Calculations on Al<sub>2</sub>Au<sub>3</sub>Cu (Imma) with r2SCAN yield a hyperbolic window width of 0.00 eV and an average imaginary part of the interband relative permittivity (800–2500 nm) of 27.

With r2SCAN, we obtain for Zr<sub>8</sub>Sc (I4/mmm) a hyperbolic window width of 0.00 eV and an average imaginary part of the interband relative permittivity (800–2500 nm) of 35.

With r2SCAN, we obtain for MgZn3Al12 (P4/mmm) a hyperbolic window width of 0.00 eV and an average imaginary part of the interband relative permittivity (800–2500 nm) of 47.

Calculations on Ga<sub>3</sub>RhCa<sub>3</sub> (C2/m) with r2SCAN yield a hyperbolic window width of 0.00 eV and an average imaginary part of the interband relative permittivity (800–2500 nm) of 29.

Calculations on Ga<sub>2</sub>Pt<sub>3</sub>Pd (Pmc2<sub>1</sub>) with r2SCAN yield a hyperbolic window width of 0.00 eV and an average imaginary part of the interband relative permittivity (800–2500 nm) of 39.

Calculations on ZrNiAl-type AlPdTb with r2SCAN yield a hyperbolic window width of 0.00 eV and an average imaginary part of the interband relative permittivity (800–2500 nm) of 39.

With r2SCAN+rVV10, we obtain for Hf<sub>3</sub>ScTe<sub>8</sub> (R-3m) a hyperbolic window width of 0.00 eV and an average imaginary part of the interband relative permittivity (800–2500 nm) of 5.8.

With r2SCAN, we obtain for Sn<sub>2</sub>ZnAu<sub>6</sub> (Cmmm) a hyperbolic window width of 0.00 eV and an average imaginary part of the interband relative permittivity (800–2500 nm) of 73.

With r2SCAN, we obtain for Pd<sub>4</sub>Sc<sub>4</sub>Y<sub>3</sub> (Immm) a hyperbolic window width of 0.00 eV and an average imaginary part of the interband relative permittivity (800–2500 nm) of 31.

Calculations on Zn<sub>5</sub>Rh<sub>2</sub>La<sub>4</sub> (P2/m) with r2SCAN yield a hyperbolic window width of 0.00 eV and an average imaginary part of the interband relative permittivity (800–2500 nm) of 45.

Calculations on InPtSr (P-62m) with r2SCAN yield a hyperbolic window width of 0.00 eV and an average imaginary part of the interband relative permittivity (800–2500 nm) of 35.

Calculations on AlMgCa (Imma) with r2SCAN yield a hyperbolic window width of 0.00 eV and an average imaginary part of the interband relative permittivity (800–2500 nm) of 34.